Computed values

At the PET-MAD-S 1.6 (machine-learned potential) level, AgRa2ReS6 (space group Fm-3m, No. 225) shows a unit cell volume (40 atoms) of 993.3 Å³. At the MACE-MPA-0+D3(BJ) (machine-learned potential) level, ordered Ba0.5Sr0.5Mg2Bi2 (space group P-3m1, No. 164) shows a cell volume of 321.4 Å³, a number of atoms in the cell of 10 and a volume per atom of 32.14 Å³. According to DFT (PBEsol), C2TaTi (space group R-3m, No. 166) has a unit-cell volume (hexagonal axes) of 125.7 Å³ and a number of atoms in the cell of 12. At the PET-OMat-S (machine-learned potential) level, BaIr (space group R-3m) shows a volume of the conventional unit cell (hexagonal axes, Z = 6) of 447.3 Å³ and a volume per atom of 37.28 Å³. According to r2SCAN+D3(BJ), VTe2H (space group R3m) has a volume of the conventional unit cell (hexagonal axes) of 222.5 Å³ and a number of atoms in the cell of 12. At the SevenNet-l3i5+D3(BJ) (machine-learned potential) level, AuC2Na (space group P-6m2, No. 187) shows a unit cell volume of 84.27 Å³ and a number of formula units Z of 1. According to r2SCAN meta-GGA, Sc4Te3 (space group I-43d) has a conventional cell volume of 646.8 Å³ and a number of atoms in the cell of 28. According to PET-OMat-S (machine-learned potential), B8FeMn (space group C2/m, No. 12) has a cell volume V (20 atoms) of 146.0 Å³. According to DFT (PBEsol), CoCr8 (space group I4/mmm, No. 139) has a conventional cell volume of 199.9 Å³, a number of formula units Z of 2 and a volume per atom of 11.10 Å³. At the r2SCAN meta-GGA level, GaMn2Pt9 (space group P4/mmm, No. 123) shows a unit cell volume of 179.3 Å³ and a number of atoms in the cell of 12. According to DFT (PBEsol), Al4CuNi5 (space group P4/mmm, No. 123) has a conventional cell volume (10 atoms) of 115.2 Å³. According to r2SCAN meta-GGA, Pb5S8Sn3 (space group Pmm2, No. 25) has a volume of the unit cell of 417.7 Å³ and a number of formula units Z of 1. According to r2SCAN meta-GGA, CoPt9Sc2 (space group P4/mmm, No. 123) has a unit cell volume (Z = 1) of 184.1 Å³ and a volume per atom of 15.34 Å³. At the r2SCAN+rVV10 level, ordered W0.5Mo0.5Te2 (space group Cmm2, No. 35) shows a volume of the conventional unit cell of 315.8 Å³ and a number of atoms in the cell of 12. At the OFR2 level, ZrPd5As (space group P4/mmm) shows a unit cell volume of 112.8 Å³ and a number of atoms in the cell of 7. According to DFT (PBEsol), Mg4NSc2 (space group I4/mmm, No. 139) has a cell volume (14 atoms) of 289.0 Å³. According to DFT (PBEsol), P4Th3 (space group R-3m, No. 166) has a unit cell volume (hexagonal axes, Z = 3) of 507.8 Å³. At the DFT (PBEsol) level, hcp Cd shows a unit cell volume of 41.80 Å³ and a number of atoms in the cell of 2. At the r2SCAN+rVV10 level, stannite-type Cu2GeHgTe4 shows a conventional cell volume (16 atoms) of 450.9 Å³. According to r2SCAN meta-GGA, Ba3O33P6ReTa5 (space group P1, No. 1) has a conventional cell volume of 661.0 Å³, a number of atoms in the cell of 48 and a volume per atom of 13.77 Å³. At the AM05 level, SrCo3Ga2 (space group P6/mmm) shows a conventional cell volume of 90.48 Å³, a number of atoms in the cell of 6 and a volume per atom of 15.08 Å³. According to DFT (PBEsol), Mn3NiP4 (space group Pm) has a volume of the conventional unit cell (Z = 1) of 89.51 Å³. According to DFT (PBE), Nb4FeP (space group P4/mcc) has a unit-cell volume (12 atoms) of 191.5 Å³ and a volume per atom of 15.96 Å³. According to DFT (PBEsol), Cr3WB4 (space group Pc) has a unit-cell volume of 139.8 Å³ and a number of formula units Z of 2.